Calculated properties

r2SCAN+rVV10 gives CsRb₄H₅ (Immm, no. 71) a unit cell volume of 546.0 Å³ and a number of formula units Z of 2.
HSE06 gives cristobalite-type GeO₂ (P4₁2₁2, no. 92) a unit cell volume (Z = 4) of 187.6 Å³.
LDA predicts that In2PAs (P-4m2) has a unit cell volume of 104.4 Å³ and a number of formula units Z of 1.
PBEsol gives SrCu₂SiS₃Se (P1, no. 1) a unit cell volume (8 atoms) of 163.7 Å³ and a volume per atom of 20.46 Å³.
PET-OMat-S+D3(BJ) (machine-learned potential) predicts that In₃GaAl₆As₆Sb₄ (C2, no. 5) has a unit cell volume (40 atoms) of 1078 Å³.
r2SCAN gives MgZr₃ (I4/mmm, no. 139) a unit cell volume of 359.4 Å³ and a number of atoms in the cell of 16.
MACE-MPA-0 (machine-learned potential) predicts that CaFeRhP2 (I-4m2) has a unit cell volume of 151.4 Å³ and a number of formula units Z of 2.
MACE-MPA-0 (machine-learned potential) predicts that NbAs2 (C2/m) has a unit cell volume (12 atoms) of 216.9 Å³.
r2SCAN gives AgScS₂ (C2, no. 5) a unit cell volume of 158.4 Å³ and a number of formula units Z of 2.
PBEsol gives TiCoPtCu (Pmmm) a unit cell volume (Z = 1) of 50.65 Å³.
PET-MAD-S 1.6 (machine-learned potential) predicts that Si₃Ge₇ (Cm, no. 8) has a unit cell volume of 439.8 Å³ and a number of formula units Z of 2.
r2SCAN+rVV10 predicts that cubic GeSe has a unit cell volume of 175.5 Å³ and a number of formula units Z of 4.